Simulation summary

Zr₂NbRu₅Si₂ (P4/mbm) / r²SCAN / perceptual lightness L*: 79 / CIE a*: 0.00 / b* coordinate in CIELAB colour space: -1 / metric chroma C*ab: 1
Y₄SnGe₂ (I4̄2d) / r²SCAN / calculated energy band gap: 0.00 eV
Ho3Ru2Ge3 (Cmcm) / r²SCAN / C44: 58.9 GPa / C55: 61.6 GPa / C66: 74.4 GPa
SrPd₄Pt₂ (I4/mmm) / r²SCAN / V/N: 17.4 Å³/atom
IrCuGa (P6̄m2) / r²SCAN / magnitude of the Ga quadrupole coupling constant: 30.7 MHz / highest-frequency Ga NQR line: 15.3 MHz
high-pressure delta-vanadium(V) oxide, (010)-plane biaxial strain: +3% / r2SCAN+D3(BJ)-ATM / strain energy per atom: 15.18 meV/atom / direction-averaged in-plane stress σip (positive for tension): 7.746 GPa
Ba₃Sc₄O₉ (R3̄m), Zr_Sc center, 6c site (0, 0, 0.16), most favorable growth conditions for this defect / r2SCAN with HSE06 band edges / defect formation energy with EF halfway between the VBM and CBM: -1.16 eV
Ba₂Ni₅Si₄ (C2/m) / r²SCAN / C46: -15.0 GPa